DFT results

r2SCAN+rVV10 with HSE06 band edges predicts that monolayer SnS2 on Ca2N (remark: the sheet didn't stay whole; this method failed a lab check: a barrier's change between two contacts, against spectra) has an n-type SBH of 0.099 eV and a p-type SBH of 2.364 eV.
r2SCAN+rVV10 with HSE06 band edges gives the gold(100)–tin diselenide monolayer interface (remark: this method failed a lab check: a barrier's change between two contacts, against spectra) an n-type SBH of 0.0282 eV and a p-type SBH of 1.41 eV.
r2SCAN+rVV10 with HSE06 band edges gives the tin dioxide (100) (rutile structure)–iridium(001) interface an n-type SBH of 0.23 eV.
r2SCAN with HSE06 band edges predicts that Mg on Ge(110) has an n-type SBH of 0.576 eV and a p-type SBH of 0.0767 eV.
r2SCAN with HSE06 band edges gives PtZn in contact with AlGaN2(0001) (remark: this method failed its lab check) an n-type SBH of 1.92 eV and a p-type SBH of 2.27 eV.
r2SCAN+rVV10 with HSE06 band edges gives tetragonal molybdenum disilicide (001) deposited on orthorhombic Ba2ZnBi2(010) (remark: this method failed a lab check: a barrier's change between two metals on one substrate) an n-type SBH of 0.17 eV and a p-type SBH of -0.14 eV.
r2SCAN+rVV10 with HSE06 band edges predicts that C49 zirconium disilicide (021) deposited on cubic magnesium aluminate (110) (remark: this method failed a lab check: a barrier's change between two metals on one substrate) has an n-type SBH of 3.25 eV and a p-type SBH of 4.02 eV.
r2SCAN+rVV10 with HSE06 band edges gives the gallium phosphate (01−12) (berlinite structure)–thallium(0001) interface an n-type SBH of 2.64 eV.
r2SCAN with HSE06 band edges gives PtSi on InAlP2(110) (remark: this method failed a lab check: a barrier's change between two contacts on one III–V crystal; this method failed a lab check: a barrier's change between two nitrides or other such compounds on Si or Ge) an n-type SBH of 1.12 eV and a p-type SBH of 1.11 eV.
hybrid DFT (HSE06) gives H interstitial at the Ag(110)/GaAs(110) interface (2.2 x 10^14 cm^-2) (remark: another sort of site lies lower; an idealized interface; the same calculation in r2SCAN failed its lab check on Si and Ge) a Schottky barrier height for electrons, φ_Bn of 0.95 eV and a valence-band Schottky barrier of 0.40 eV.
r2SCAN+rVV10 with HSE06 band edges gives cubic ScPt3(111) deposited on hexagonal boron nitride (0001) (remark: this method failed a lab check: a barrier's change between two metals on one substrate) an n-type SBH of 2.65 eV and a p-type SBH of 2.86 eV.
r2SCAN+rVV10 with HSE06 band edges predicts that I4/mcm Ta2Ni(110) on C2/m In2Ge2O7(010) (remark: this method failed a lab check: a barrier's change between two metals on one substrate) has an n-type SBH of 0.01 eV and a p-type SBH of 3.87 eV.
r2SCAN with hybrid band edges predicts that Be0.8Ti0.2O1.03N0.11 in contact with gallium nitride (remark: a learned potential made the glass; this method failed a lab check: barrier for electrons) has an electron injection barrier of 1.316 eV.
In experiments on Ca on Si, the Schottky barrier for electrons is 0.4 eV (300 K, n-type). r2SCAN with HSE06 band edges gives calcium in contact with silicon(110) (remark: this method failed a lab check: a barrier's change between two nitrides or other such compounds on Si or Ge) an n-type SBH of 0.570 eV and a p-type SBH of 0.549 eV.
r2SCAN with HSE06 band edges predicts that Rh3Se8 on Ga2AsP(001) (remark: this method failed its lab check) has an n-type SBH of 1.23 eV and a p-type SBH of 0.58 eV.
r2SCAN+rVV10 with HSE06 band edges gives cubic titanium carbide (100) deposited on cubic germanium telluride (100) (remark: this method failed a lab check: a barrier's change between two metals on one substrate) an n-type SBH of 0.59 eV and a p-type SBH of -0.30 eV.